crystal & space group & case & theory & bulk modulus B [GPa] \\
\hline
Sc6Os6Ge3SiB2 & P-6 & - & r2SCAN meta-GGA & 190 \\
Zn₃CuS₄ & P-43m, #215 & - & SevenNet-0 (machine-learned potential) & 74 \\
ordered Mg₀.₂₅Zn₀.₇₅Se & Pm, #6 & - & DFT (PBEsol) & 60 \\
Ta3WCo2 & Fmm2 & - & MACE-MPA-0 (machine-learned potential) & 266 \\
TiAuZn2 & P4/mmm & - & SevenNet-0 (machine-learned potential) & 133 \\
C₁₇H₁₀N₅O₈Se₄ & P-1, #2 & lattice parameters set to C₁₇H₁₀N₅O₈S₄ values & rVV10 & 19 \\
C10H18O4Pb & P-1 & - & r²SCAN+rVV10 & 14 \\
Zr₂Ni₂Zn & Immm, #71 & - & r2SCAN meta-GGA & 147 \\
In₂Al₂NSb₃ & P-4m2, #115 & - & PET-OMAD-S (machine-learned potential) & 60 \\
Mg4Sc3Ti5S16 & R-3m & - & r2SCAN meta-GGA & 79 \\
Mo₅NbRh₂ & P-4m2, #115 & - & PET-OMAD-S (machine-learned potential) & 247 \\
Tl2Pt5S6 & P21/c & - & r2SCAN meta-GGA & 72 \\